Calculated properties

GFN1-xTB (tight binding) predicts that Cu (copper) (space group Fm$\bar{3}$m, #225) (-0.8% biaxial strain in the (001) plane) has a strain energy per atom of 0.386 meV/atom and a direction-averaged in-plane stress σ$_{ip}$ (positive for tension) of -0.579 GPa.
DFT (PBEsol) gives MoSnSi (molybdenum tin silicide) (space group P3$_{2}$12, #153) (-3% biaxial strain in the (0001) plane) a strain energy per atom of 31.90 meV/atom and a direction-averaged in-plane stress σ$_{ip}$ (positive for tension) of -11.29 GPa.
DFT (PBE) predicts that B3 zinc oxide (+1.2% biaxial strain in the (001) plane) has a strain energy per atom of 1.069 meV/atom and a direction-averaged in-plane stress σ$_{ip}$ (positive for tension) of 1.164 GPa.
DFT (PBEsol) predicts that SrMg$_{2}$N$_{2}$ (strontium magnesium nitride) (space group P$\bar{3}$m1, #164) (+1.6% uniaxial strain along [11-20], other dimensions held) has a strain energy per atom of 2.096 meV/atom and a uniaxial stress (+ tensile, − compressive) of 3.012 GPa.
DFT (PBEsol) predicts that delta-Al$_{3}$Ni$_{2}$ (+2% uniaxial strain along [0001]) (remark: doubtful) has a strain energy per atom of 4.755 meV/atom.
bond-order (force field) predicts that zinc-blende cadmium telluride (space group F$\bar{4}$3m, #216) (+0.5% biaxial strain in the (001) plane) has a strain energy per atom of 0.254 meV/atom and a direction-averaged in-plane stress σ$_{ip}$ (positive for tension) of 0.238 GPa.
GFN1-xTB (tight binding) predicts that Al$_{2}$PAs (space group P3m1, #156) (+2.4% biaxial strain in the (0001) plane) has a strain energy per atom of 10.88 meV/atom and a direction-averaged in-plane stress σ$_{ip}$ (positive for tension) of 3.217 GPa.
DFT (PBE) gives rutile germania (space group P4$_{2}$/mnm, #136) (+1.5% biaxial strain in the (001) plane) a strain energy per atom of 3.496 meV/atom and a direction-averaged in-plane stress σ$_{ip}$ (positive for tension) of 4.191 GPa.
PET-OMat-S+D3(BJ) (machine-learned potential) predicts that cubic boron nitride (+1.5% biaxial strain in the (001) plane) has a strain energy per atom of 6.745 meV/atom and a direction-averaged in-plane stress σ$_{ip}$ (positive for tension) of 12.26 GPa.
DFT (PBEsol) predicts that GaAlAsSb (space group P3m1, #156) (+1.8% shear strain between [1-100] and [0001]) has a strain energy per atom of 0.678 meV/atom and a shear stress of 0.467 GPa.
MACE-MPA-0 (machine-learned potential) gives zinc-blende indium phosphide (space group F$\bar{4}$3m, #216) (+1.5% biaxial strain in the (111) plane) a strain energy per atom of 4.857 meV/atom and a direction-averaged in-plane stress σ$_{ip}$ (positive for tension) of 1.907 GPa.
DFT (PBEsol) gives ScAuGe (scandium gold germanide) (space group P6$_{3}$mc, #186) (+1% biaxial strain in the (0001) plane, other dimensions held) a strain energy per atom of 3.545 meV/atom and a direction-averaged in-plane stress σ$_{ip}$ (positive for tension) of 3.043 GPa.
PET-OMat-S (machine-learned potential) predicts that LaZn (space group Pm-3m) (-1.5% biaxial strain in the (110) plane, other dimensions held) has a strain energy per atom of 4.030 meV/atom and a direction-averaged in-plane stress σ$_{ip}$ (positive for tension) of -1.707 GPa.
r2SCAN+rVV10 gives C (carbon) (space group R$\bar{3}$m, #166) (-1% biaxial strain in the (0001) plane) a strain energy per atom of 7.424 meV/atom and a direction-averaged in-plane stress σ$_{ip}$ (positive for tension) of -13.20 GPa.
DFT (PBEsol) gives Ba$_{3}$Ti$_{2}$SnO$_{9}$ (barium titanium tin oxide) (space group Pmm2, #25) (+4.5% uniaxial strain along [010]) a strain energy per atom of 17.07 meV/atom and a uniaxial stress (+ tensile, − compressive) of 9.001 GPa.
r2SCAN meta-GGA gives InGa$_{3}$Al$_{2}$N$_{6}$ (indium gallium aluminum nitride) (space group Cm, #8) (+1% biaxial strain in the (001) plane) a strain energy per atom of 2.881 meV/atom and a direction-averaged in-plane stress σ$_{ip}$ (positive for tension) of 4.004 GPa.
DFT (PBEsol) gives wurtzite cadmium sulphide (space group P6$_{3}$mc, #186) (+1.5% biaxial strain in the (0001) plane) a strain energy per atom of 2.893 meV/atom and a direction-averaged in-plane stress σ$_{ip}$ (positive for tension) of 1.401 GPa.
MACE-MPA-0 (machine-learned potential) predicts that B19 MoPt (+0.75% biaxial strain in the (010) plane) has a strain energy per atom of 2.930 meV/atom and a direction-averaged in-plane stress σ$_{ip}$ (positive for tension) of 4.056 GPa.
PBE+D3 predicts that Hg2SeTe (space group R3m) (+2% uniaxial strain along [0001]) has a strain energy per atom of 2.007 meV/atom and a uniaxial stress (+ tensile, − compressive) of 0.909 GPa.
r2SCAN meta-GGA gives beta-lithium aluminide (-1.5% uniaxial strain along [111]) a strain energy per atom of 1.444 meV/atom and a uniaxial stress (+ tensile, − compressive) of -2.056 GPa.
PET-OMAD-S (machine-learned potential) gives wurtzite InN (space group P63mc) (+4.5% biaxial strain in the (0001) plane, other dimensions held) a strain energy per atom of 54.41 meV/atom and a direction-averaged in-plane stress σ$_{ip}$ (positive for tension) of 11.26 GPa.
PET-OMAD-S (machine-learned potential) predicts that Cu2ZrP2 (space group P-3m1) (+2.4% uniaxial strain along [0001], other dimensions held) has a strain energy per atom of 5.357 meV/atom and a uniaxial stress (+ tensile, − compressive) of 4.698 GPa.
DFT (PBEsol) gives Ga$_{3}$AlO$_{6}$ (gallium aluminum oxide) (space group Cm, #8) (+2% uniaxial strain along [010]) a strain energy per atom of 3.344 meV/atom and a uniaxial stress (+ tensile, − compressive) of 5.393 GPa.
DFT-LDA predicts that fluorite cadmium fluoride (-0.8% biaxial strain in the (001) plane) has a strain energy per atom of 1.311 meV/atom and a direction-averaged in-plane stress σ$_{ip}$ (positive for tension) of -1.734 GPa.
PET-OMat-S+D3(BJ) (machine-learned potential) predicts that HfSiC2 (space group P-4m2) (-3% uniaxial strain along [100]) has a strain energy per atom of 10.15 meV/atom and a uniaxial stress (+ tensile, − compressive) of -8.813 GPa.
DFT (PBEsol) gives 51R-SiC (space group R3m) (+1.5% uniaxial strain along [0001]) a strain energy per atom of 3.799 meV/atom and a uniaxial stress (+ tensile, − compressive) of 7.795 GPa.
r2SCAN+SOC gives SnSi$_{2}$CGe$_{2}$ (space group P3m1, #156) (+1% biaxial strain in the (0001) plane) a strain energy per atom of 2.698 meV/atom and a direction-averaged in-plane stress σ$_{ip}$ (positive for tension) of 2.184 GPa.
rigid-ion Morse (force field) predicts that TiSiO4 (space group I-4m2) (-1.2% uniaxial strain along [110]) has a strain energy per atom of 1.294 meV/atom and a uniaxial stress (+ tensile, − compressive) of -3.395 GPa.
r2SCAN meta-GGA predicts that MgZnSe$_{2}$ (magnesium zinc selenide) (space group R$\bar{3}$m, #166) (+3.38% shear strain between [11-20] and [0001]) has a strain energy per atom of 2.197 meV/atom and a shear stress of 1.038 GPa.
DFT (PBE) gives WTeMo2O12 (space group I4mm) (+3% biaxial strain in the (001) plane, other dimensions held) a strain energy per atom of 37.88 meV/atom and a direction-averaged in-plane stress σ$_{ip}$ (positive for tension) of 13.76 GPa.
SevenNet-l3i5 (machine-learned potential) predicts that Ni3CdN (space group Pm-3m) (+3% biaxial strain in the (001) plane, other dimensions held) has a strain energy per atom of 21.74 meV/atom and a direction-averaged in-plane stress σ$_{ip}$ (positive for tension) of 9.382 GPa.
DFT (PBE) gives ZB gallium arsenide (+4.5% biaxial strain in the (001) plane, other dimensions held) a strain energy per atom of 36.58 meV/atom and a direction-averaged in-plane stress σ$_{ip}$ (positive for tension) of 5.029 GPa.